First-principles data

compound & symmetry & method & remark & result \\
\hline
Ag$_4$Ga & I4/m & r2SCAN & - & elastic modulus c$_{11}$ 117 GPa; elastic modulus c$_{12}$ 82.5 GPa; elastic modulus c$_{13}$ 94.9 GPa; elastic modulus c$_{33}$ 108 GPa; elastic modulus c$_{44}$ 39.4 GPa; elastic modulus c$_{66}$ 26.5 GPa \\
AgAu$_{12}$Mg$_3$ & P4/mmm & r2SCAN & - & elastic modulus c$_{11}$ 153 GPa; elastic modulus c$_{12}$ 118 GPa; elastic modulus c$_{13}$ 118 GPa; elastic modulus c$_{33}$ 155 GPa; elastic modulus c$_{44}$ 32.2 GPa; elastic modulus c$_{66}$ 32.1 GPa \\
alpha-O$_6$SrTa$_2$ & - & r2SCAN & - & elastic modulus c$_{44}$ 88.5 GPa; elastic modulus c$_{55}$ 78.5 GPa; elastic modulus c$_{66}$ 68.8 GPa \\
In$_6$IrO$_{12}$ & R$\bar{3}$ & r2SCAN & - & elastic modulus c$_{11}$ 246 GPa; elastic modulus c$_{12}$ 137 GPa; elastic modulus c$_{13}$ 124 GPa; elastic modulus c$_{33}$ 268 GPa; elastic modulus c$_{44}$ 77.3 GPa; elastic modulus c$_{14}$ -16.6 GPa \\
In$_{12}$La$_4$Rh & Im$\bar{3}$m & r2SCAN & - & elastic modulus c$_{11}$ 115 GPa; elastic modulus c$_{12}$ 37.4 GPa; elastic modulus c$_{44}$ 41.0 GPa \\
Ni$_2$RhV$_2$ & C2/m & r2SCAN & - & elastic modulus c$_{11}$ 344 GPa; elastic modulus c$_{12}$ 195 GPa; elastic modulus c$_{13}$ 145 GPa; elastic modulus c$_{22}$ 280 GPa; elastic modulus c$_{23}$ 191 GPa; elastic modulus c$_{33}$ 316 GPa \\
SrAuO2 & C2/m & r2SCAN & - & elastic modulus c$_{11}$ 167 GPa; elastic modulus c$_{12}$ 62.1 GPa; elastic modulus c$_{13}$ 74.5 GPa; elastic modulus c$_{22}$ 177 GPa; elastic modulus c$_{23}$ 44.0 GPa; elastic modulus c$_{33}$ 134 GPa \\
ordered HfGa$_{0.5}$Al$_{1.5}$ & R$\bar{3}$m & r2SCAN & - & elastic modulus c$_{11}$ 263 GPa; elastic modulus c$_{12}$ 58.3 GPa; elastic modulus c$_{13}$ 62.8 GPa; elastic modulus c$_{33}$ 261 GPa; elastic modulus c$_{44}$ 105 GPa; elastic modulus c$_{14}$ -7.8 GPa \\
FeSi$_2$Tb$_2$ & C2/m & r2SCAN & - & elastic modulus c$_{44}$ 73.2 GPa; elastic modulus c$_{55}$ 53.4 GPa; elastic modulus c$_{66}$ 78.1 GPa; elastic modulus c$_{15}$ -12.7 GPa; elastic modulus c$_{25}$ -0.6 GPa; elastic modulus c$_{35}$ -2.0 GPa \\
Chevrel-phase DyMo$_6$S$_8$ & - & r2SCAN & - & elastic modulus c$_{15}$ 4.5 GPa \\
PdAu4Zn & C2/m & r2SCAN & - & elastic modulus c$_{11}$ 190 GPa; elastic modulus c$_{12}$ 143 GPa; elastic modulus c$_{13}$ 127 GPa; elastic modulus c$_{22}$ 177 GPa; elastic modulus c$_{23}$ 147 GPa; elastic modulus c$_{33}$ 200 GPa \\
N$_4$ScTi$_2$Zr & P2/m & r2SCAN & - & elastic modulus c$_{46}$ 19.9 GPa \\
InNiS$_3$Ti & P2$_1$/m & r2SCAN & - & elastic modulus c$_{46}$ 9.6 GPa \\
O$_5$Ru$_2$ & C2/c & r2SCAN & - & elastic modulus c$_{46}$ -22.9 GPa \\
Ag$_2$F$_{14}$MgZr$_2$ & C2/m & r2SCAN & - & elastic modulus c$_{44}$ 24.7 GPa; elastic modulus c$_{55}$ 59.7 GPa; elastic modulus c$_{66}$ 18.5 GPa; elastic modulus c$_{15}$ -63.4 GPa; elastic modulus c$_{25}$ 10.2 GPa; elastic modulus c$_{35}$ 8.1 GPa \\
V$_3$W$_2$ & C2/m & r2SCAN & - & elastic modulus c$_{44}$ 76.3 GPa; elastic modulus c$_{55}$ 83.2 GPa; elastic modulus c$_{66}$ 64.3 GPa; elastic modulus c$_{15}$ 9.4 GPa; elastic modulus c$_{25}$ -13.1 GPa; elastic modulus c$_{35}$ 8.2 GPa \\
intermetallic MoPd4Ag & Pmmm, No. 47 & r2SCAN & - & elastic modulus c$_{11}$ 322 GPa; elastic modulus c$_{12}$ 156 GPa; elastic modulus c$_{13}$ 97.0 GPa; elastic modulus c$_{22}$ 257 GPa; elastic modulus c$_{23}$ 147 GPa; elastic modulus c$_{33}$ 286 GPa \\
B$_4$GdIr$_4$ & P4$_2$/n & r2SCAN & - & elastic modulus c$_{11}$ 317 GPa; elastic modulus c$_{12}$ 209 GPa; elastic modulus c$_{13}$ 196 GPa; elastic modulus c$_{33}$ 417 GPa; elastic modulus c$_{44}$ 84.6 GPa; elastic modulus c$_{66}$ 87.1 GPa \\
As$_4$CaNi$_6$ & P$\bar{6}$m2 & r2SCAN & - & elastic modulus c$_{11}$ 220 GPa; elastic modulus c$_{12}$ 117 GPa; elastic modulus c$_{13}$ 104 GPa; elastic modulus c$_{33}$ 229 GPa; elastic modulus c$_{44}$ 55.0 GPa \\
F$_2$FeN$_2$ & C2/m & r2SCAN+rVV10 & - & elastic modulus c$_{11}$ 81.0 GPa; elastic modulus c$_{12}$ 33.4 GPa; elastic modulus c$_{13}$ 12.4 GPa; elastic modulus c$_{22}$ 80.3 GPa; elastic modulus c$_{23}$ 10.3 GPa; elastic modulus c$_{33}$ 18.1 GPa \\
BaZnP2O7 & P-1 & r2SCAN & - & elastic modulus c$_{24}$ 1.5 GPa; elastic modulus c$_{25}$ 10.3 GPa; elastic modulus c$_{26}$ -0.6 GPa; elastic modulus c$_{34}$ -0.9 GPa; elastic modulus c$_{35}$ -6.1 GPa; elastic modulus c$_{36}$ 5.2 GPa \\
HfNiPtZn & I$\bar{4}$m2 & r2SCAN & - & elastic modulus c$_{11}$ 202 GPa; elastic modulus c$_{12}$ 171 GPa; elastic modulus c$_{13}$ 162 GPa; elastic modulus c$_{33}$ 268 GPa; elastic modulus c$_{44}$ 82.7 GPa; elastic modulus c$_{66}$ 99.8 GPa \\
PdRh$_3$Sn$_4$ & Pm & r2SCAN & - & elastic modulus c$_{46}$ -1.6 GPa \\
Hf & Im$\bar{3}$m & r2SCAN & elastically unstable & elastic modulus c$_{11}$ 66.1 GPa; elastic modulus c$_{12}$ 120 GPa; elastic modulus c$_{44}$ 56.5 GPa \\